DFT results

| compound | space group | functional | result |
|---|---|---|---|
| BiCuO2 | P2_1/m, No. 11 | r2SCAN+D4 | density 7.99 g/cm³ |
| Au6Cs2LiSc | Fm-3m, No. 225 | r2SCAN+rVV10 | density 9.11 g/cm³; energy above competing phases 380 meV/atom; cohesive energy 3.16 eV/atom; states at Fermi level 0.00 per eV per atom |